r²SCAN predicts that orthorhombic CdPbSe3Sn (space group Imm2) has a conventional cell volume (12 atoms) of 320.6 Å³.

r²SCAN+D3(BJ) predicts that tetragonal Ni5Se2Si (space group I4/mmm) has a unit-cell volume (16 atoms) of 220.1 Å³.

r²SCAN gives cubic gallium phosphide a unit cell volume of 161.7 Å³, a number of formula units Z of 4 and a volume per atom of 20.22 Å³.

r²SCAN+rVV10 predicts that Y3Ni2Si2 (space group Immm) has a volume of the unit cell of 279.1 Å³, a number of atoms in the cell of 14 and a volume per atom of 19.94 Å³.

GGA-PBEsol gives hexagonal MoRu (space group P-6m2) a cell volume (Z = 1) of 28.62 Å³.

r²SCAN+rVV10 predicts that monoclinic CdInLiSe3 (space group Cm) has a conventional cell volume of 319.3 Å³, a number of formula units Z of 2 and a volume per atom of 26.61 Å³.

GGA-PBEsol gives rhombohedral Ge3PbSi2Sn4 (space group R3m) a unit cell volume (hexagonal axes) of 856.6 Å³ and a number of formula units Z of 3.

HSE predicts that CaNb2O4 (space group Pbcm) has a volume of the conventional unit cell of 349.2 Å³, a number of formula units Z of 4 and a volume per atom of 12.47 Å³.

r²SCAN predicts that hexagonal BaO4Sn3 (space group P-62c) has a volume of the unit cell (Z = 2) of 312.2 Å³.

rSCAN gives lonsdaleite silicon a unit cell volume (4 atoms) of 80.53 Å³.

SevenNet-0 (machine-learned potential) gives double perovskite barium iron molybdate (space group Fm-3m) a unit cell volume of 562.1 Å³ and a number of formula units Z of 4.

MACE-MPA-0 (machine-learned potential) predicts that rhombohedral S3SeTeZn5 (space group R3m) has a unit cell volume (hexagonal axes) of 679.7 Å³ and a number of formula units Z of 3.